DFT results

| Compound | Space group | System | Theory | Remark | Result |
|---|---|---|---|---|---|
| Au2CdI4 | P-42m, no. 111 | in the Ag2CdI4 lattice | DD-RSH-CAM | - | calculated minimum direct energy gap 2.562 eV |
| HfTaSnC | P-3m1 | - | DFT (r2SCAN) | - | ωp 4.81 eV; root mean square (RMS) electron velocity on the Fermi surface 6.69 ×10⁵ m/s; ρ0λ product 15.3 ×10⁻¹⁶ Ω m²; lowest free-carrier plasma energy 2.44 eV; maximum plasma frequency 5.63 eV; ρλ along the most favorable axis 11.4 ×10⁻¹⁶ Ω m² |
| beta-LiSn | I41/amd | - | HSEsol | - | DOS within ~0.4 eV of EF 0.222 states/eV per atom |
| InAlN (In fraction 0.25)/AlGaN (Al fraction 0.1875) heterostructure, strained to GaN (0001) | - | - | HSE06+SOC | - | calculated band gap Eg of In0.25Al0.75N 3.569 eV; calculated band gap Eg of Al0.1875Ga0.8125N 3.572 eV |
| CaAu2Ge | Cmcm, no. 63 | - | DFT (r2SCAN) | - | density of electronic states at εF 0.33 per eV per atom |
| Sc2CoPtGa4 | Amm2 | - | DFT (r2SCAN) | - | EFG Vzz (Co) 2.08 ×10²¹ V/m²; Co-site field-gradient asymmetry parameter 0.03; magnitude of e²qQ/h at the Co site 21.1 MHz; highest-frequency Co NQR line 4.53 MHz |
| YV(BO3)2 | R-3, no. 148 | - | hybrid DFT (HSE06) | - | calculated Eg^dir 3.52 eV; bandgap calculated with spin–orbit coupling (SOC) 3.35 eV |
| TiIr4Al5 | P4/mmm, no. 123 | - | DFT (r2SCAN) | - | DOS within ~0.2 eV of EF 0.258 states/eV per atom |
| Rb16MgFe15F48 | Fmmm | - | r²SCAN+U | - | density 4.50 g cm⁻³; decomposition energy (negative if stable) 1 meV per atom |
| Fe3(BO3)F3 | P6_3/m, no. 176 | calculated at 600 K | r²SCAN+U | - | κ_lat 2.5 W/(m K); isotope-pure lattice thermal conductivity (LTC) 2.6 W/(m K); polycrystalline lattice thermal conductivity (100 nm grain size) 2.2 W/(m K); phonon thermal diffusivity 0.76 mm²/s; CV per unit volume 3.30 MJ/(m³ K); specific-heat-weighted anharmonic phonon linewidth in percent of frequency 5.6 |
| MgGeN2 | Pca21 | - | r²SCAN+rVV10 | - | volume per atom 11.7 A^3/atom |
| Ba4Nb2WO12(11-20) surface | R3m, no. 160 | - | HSE06, as a correction to r²SCAN+rVV10 | a learned potential puts a cut that couldn't be used 0.38 J/m² lower | surface HSE06 ionisation potential (IP) 7.39 eV; E_vac − EC (HSE06) 3.21 eV |
| BaAgIn3 | I4mm, no. 107 | - | DFT (r2SCAN) | - | nearest-neighbour bond length d(Ag–In) 2.77 Å; nearest-neighbour bond length d(Ba–In) 3.65 Å |
| molybdic anhydride | R3c, no. 161 | holes in the valence band | r²SCAN+SOC | - | thermoelectric power (TEP) at room temperature with doping of 1e+18 per cubic centimetre 794 uV/K; thermoelectric power (TEP) at room temperature with doping of 1e+19 per cubic centimetre 596 uV/K; thermoelectric power (TEP) at room temperature with doping of 1e+20 per cubic centimetre 400 uV/K; thermoelectric power (TEP) at room temperature with doping of 1e+21 per cubic centimetre 212 uV/K |
| NdZn(110) deposited on AgInS2(101) | - | - | r²SCAN+rVV10 | - | minimum distance across the interface d_min 2.33 Å; interfacial dipole -1.58 eV |
| AlP(110) deposited on ZnGeAs2(110) | - | - | r²SCAN+rVV10 | - | work of separation (WoS) 1.91 J/m²; closest atomic contact across the interface 2.34 Å; interfacial dipole -0.06 eV |